DFT results

* fresnoite-type Rb2V3O8, absolute temperature 300 K: r²SCAN+U lattice thermal conductivity within one 100 nm grain (a) 1.2 W/(m K), lattice thermal conductivity within one 100 nm grain (b) 1.2 W/(m K), lattice thermal conductivity within one 100 nm grain (c) 0.39 W/(m K)